Simulation summary

[r2SCAN+rVV10] KSrRu3As3 (space group P4/nmm): rigidity modulus = 31 GPa, Young's modulus E = 76 GPa
[r2SCAN] ordered SrIn1.5Al0.5 (space group Cm): rigidity modulus = 26.9 GPa, Young's modulus E = 66.3 GPa, negative ratio of transverse to axial strain = 0.23, crystallographic density D_x = 5.29 g cm⁻³, K = 41.5 GPa, elastic anisotropy (universal index) = 0.23
[r2SCAN] AsBiC2Ti4 (space group P-6m2): rigidity modulus = 82.5 GPa, Young's modulus E = 208 GPa, negative ratio of transverse to axial strain = 0.26, crystallographic density D_x = 7.12 g cm⁻³, K = 145 GPa, elastic anisotropy (universal index) = 0.04
[r2SCAN] Sc2CrRh5B2 (space group P4/mbm): rigidity modulus = 84.7 GPa, Young's modulus E = 223 GPa, negative ratio of transverse to axial strain = 0.31, crystallographic density D_x = 8.48 g cm⁻³, K = 199 GPa, elastic anisotropy (universal index) = 0.13
[r2SCAN] SV (space group Pmmn): rigidity modulus = 62 GPa, Young's modulus E = 151 GPa
[r2SCAN] Ag6Ba2Ca (space group P6/mmm): rigidity modulus = 15.7 GPa, Young's modulus E = 41.4 GPa, negative ratio of transverse to axial strain = 0.32, crystallographic density D_x = 6.40 g cm⁻³, K = 34.6 GPa, elastic anisotropy (universal index) = 0.48
[r2SCAN] Al7CrTi24 (space group P-6m2): rigidity modulus = 59 GPa, Young's modulus E = 151 GPa
[r2SCAN] Cu3Ge (space group P63/mmc): rigidity modulus = 51 GPa, Young's modulus E = 137 GPa
[r2SCAN+rVV10] SbSe2 (space group C2/m): rigidity modulus = 13.5 GPa, Young's modulus E = 34.5 GPa, negative ratio of transverse to axial strain = 0.28, crystallographic density D_x = 5.46 g cm⁻³, K = 22.4 GPa, elastic anisotropy (universal index) = 3.5
[r2SCAN] C9Mo5Sc4 (space group P63/mmc): rigidity modulus = 153 GPa, Young's modulus E = 385 GPa
[r2SCAN] AlCa4IrSi2 (space group I4/mcm): rigidity modulus = 29 GPa, Young's modulus E = 75 GPa
[r2SCAN] AgF6Pd2 (space group C2/m): rigidity modulus = 9.7 GPa, Young's modulus E = 24.4 GPa, negative ratio of transverse to axial strain = 0.25, crystallographic density D_x = 4.77 g cm⁻³, K = 15.5 GPa, elastic anisotropy (universal index) = 5.7